Simulation summary

crystal, space group, method, remark, magnetic moment per formula unit [μB]
Sr₂ZnTeO₆, "I4/m, #87", DFT-HSE06, -, 0.00
rutile VO2, P42/mnm, MN15-L, -, 1.00
ReFeNi, "P3m1, #156", DFT-HSE06, not the ground state, 4.50
ferberite (FeWO4), P2/c, DFT-r2SCAN, other calculations of this phase find no net moment, 4.00
V₂IrC, "R-3m, #166", DFT-r2SCAN, -, 0.00
Ag₂ZnO₄, "Fd-3m, #227", DFT-r2SCAN, -, 3.93
Ga₂CrTeO₈, "Cmmm, #65", DFT-PBEsol, another spin order may be lower, 2.00
TaMo₂O₆, "P4₂/mnm, #136", DFT-r2SCAN, -, 0.00
CoAgZn₆, "Pmm2, #25", DFT-r2SCAN, -, 0.00
LaNiSb, "P6₃/mmc, #194", vdW-DF-cx, -, 0.00
YInTe₃, "P3m1, #156", optB86b-vdW, -, 0.00
SrRu2O6, P-31m, DFT-r2SCAN, -, 0.00
Ho4NiGa12, Im-3m, DFT-r2SCAN, 4f moments left out, 0.00
RbScTiO₄, "P2₁/m, #11", r2SCAN+rVV10, -, 0.00
CoCu, "P-6m2, #187", DFT-PBEsol, -, 1.58
Sc₂CoAuC, "P4/mmm, #123", DFT-r2SCAN, -, 0.00